DFT results

Sc2Tl in P63/mmc, no. 194; r2SCAN; maximum on-site magnetic moment 0.48 μ_B; saturation magnetisation μ_0M_s 0.17 T; magnitude of the spin polarization at the Fermi level 85 %; ferromagnetic stabilization energy relative to the lowest competing magnetic order 8 meV per magnetic atom
B3IrMoRh5 in Cmc21, no. 36; r2SCAN; calculated density 11.70 g/cm3; decomposition energy ΔEd (compound minus competing phases) 71 meV/atom; cohesive energy per atom 6.16 eV/atom; N(EF) 0.72 per eV per atom
CuZn in Fd-3m; r2SCAN; calculated E_gap 0.00 eV; vs measured: CuZn (Pm-3m): band gap = 0 eV (metallic, no gap)
IrO2 in P42/mnm, no. 136, at 1.5 GPa; LDA; DOS near EF (about ±0.2 eV) 0.448 states/eV per atom
BiSb3Te6, two-dimensional crystal, +0.5% biaxial strain in its plane; LAK; VBM depth below vacuum 5.00 eV
NH4Cl in P-43m; r2SCAN+rVV10; calculated density 1.62 g/cm3; cohesive energy per atom 3.28 eV/atom; vs measured: NH4Cl (solid, Pm-3m): density = 1.52 g/cm³ (298 K), cohesive energy = 1779.4 kJ/mol (enthalpy of atomisation at 298.15 K)
Bi2Cs2Pd in Cmcm, no. 63; r2SCAN+rVV10; formation energy per atom -0.51 eV/atom
Ba3GeO in P63/m, no. 176; HSE06; formation energy per atom -1.35 eV/atom
InTe, two-dimensional crystal, -1% biaxial strain in its plane; PBE0@PBE; calculated smallest direct gap 2.852 eV
Co2Fe2ScTi in Imm2, no. 44; PBE; calculated density 6.71 g/cm3; decomposition energy ΔEd (compound minus competing phases) 25 meV/atom; cohesive energy per atom 5.18 eV/atom; N(EF) 0.89 per eV per atom
ordered Zr0.5Ti0.5O2 in Pca21, no. 29; LDA; net magnetic moment μ 0.00 μB per atom
SrMg2Pd in Cmcm; r2SCAN, for the best-conducting or the mean polarisation; first plasmon energy Ep (best-conducting or mean polarisation) 8.95 eV
NiPTi in P-62m, no. 189; r2SCAN; shear elastic modulus 112 GPa; elastic modulus (E) 282 GPa
CClLuN2 in Fmmm, no. 69; PBE; formation energy per atom -1.16 eV/atom
CaGeN2 in Pna21, no. 33; r2SCAN; m*_DOS,e 0.33 m_e; electron effective mass in the lightest direction 0.30 m_e; electron effective mass in the heaviest direction 0.39 m_e; splitting between the lowest and next conduction bands at the conduction band minimum 1.06 eV; valence-band DOS effective mass 9.52 m_e; hole effective mass in the lightest direction 1.81 m_e
MnPt4 in I4/m, no. 87; r2SCAN; net magnetic moment μ 0.00 μB per atom